Computed values

With PET-OMAD-S (machine-learned potential), we obtain for WTa3C4 in Amm2 a unit cell volume of 215.3 Å³, a number of formula units Z of 2 and a volume per atom of 13.46 Å³.

With PW91, we obtain for LiInHf2O6 in Pmm2 a unit cell volume of 146.2 Å³ and a number of atoms in the cell of 10.

Calculations on Ca2MgCu2 in P4/mbm with r²SCAN+rVV10 yield a unit cell volume of 227.9 Å³ and a number of formula units Z of 2.

With PBE, we obtain for Zr3O in P6_322 a unit cell volume of 144.3 Å³ and a number of formula units Z of 2.

With r2SCAN, we obtain for Pd6Cu2Sb in C2/m a unit cell volume of 268.2 Å³ and a number of atoms in the cell of 18.

Calculations on Au4Si in Im-3m with r2SCAN yield a unit cell volume (Z = 2) of 193.5 Å³ and a volume per atom of 19.35 Å³.

Calculations on BaSbTe2 in P4/mmm with PBEsol yield a unit cell volume (4 atoms) of 123.4 Å³.

Calculations on Sc3Ti2N5 in I4/mmm with r2SCAN yield a unit cell volume of 210.6 Å³, a number of atoms in the cell of 20 and a volume per atom of 10.53 Å³.

Calculations on Ba2SnTiO6 in Fm-3m with PBEsol yield a unit cell volume of 532.4 Å³, a number of formula units Z of 4 and a volume per atom of 13.31 Å³.

With r2SCAN, we obtain for Sr2PdO3 in Immm a unit cell volume of 181.0 Å³ and a number of atoms in the cell of 12.

Calculations on Ba2ZrFeO6 in Fm-3m with PBE (remark: doubtful) yield a unit cell volume (Z = 4) of 550.2 Å³ and a volume per atom of 13.76 Å³.

With rev-vdW-DF2, we obtain for chalcopyrite AgInS2 a unit cell volume (Z = 4) of 394.7 Å³ and a volume per atom of 24.67 Å³.